Simulation summary

formula	theory	remark	result
amorphous Ge31Se69	r²SCAN+rVV10	a learned potential made the glass	mean Born charge (Ge) 2.36 e; mean Born charge (Se) -1.06 e
amorphous 95.3TiO2·4.7Al2O3	r²SCAN+rVV10	a learned potential made the glass	mean Born charge (Al) 3.34 e; mean Born charge (O) -2.63 e; mean Born charge (Ti) 5.32 e
amorphous Ge20Sb22Se43S15	r²SCAN+rVV10	a learned potential made the glass	mean Born charge (Ge) 2.42 e; mean Born charge (S) -2.04 e; mean Born charge (Sb) 2.64 e; mean Born charge (Se) -1.75 e
amorphous 77.5HfO2·15.6Ga2O3·6.9ZrO2	r²SCAN+rVV10	a learned potential made the glass	mean Born charge (Ga) 3.15 e; mean Born charge (Hf) 4.92 e; mean Born charge (O) -2.38 e; mean Born charge (Zr) 5.00 e
amorphous 87SiO2·13La2O3	r²SCAN+rVV10	a learned potential made the glass	mean Born charge (La) 3.86 e; mean Born charge (O) -1.80 e; mean Born charge (Si) 3.26 e
amorphous 57ZrO2·43MgO	r²SCAN+rVV10	a learned potential made the glass	mean Born charge (Mg) 2.11 e; mean Born charge (O) -2.35 e; mean Born charge (Zr) 4.88 e
amorphous Ge48Si12Se40	r²SCAN+rVV10	a learned potential made the glass	mean Born charge (Ge) 1.15 e; mean Born charge (Se) -1.96 e; mean Born charge (Si) 1.80 e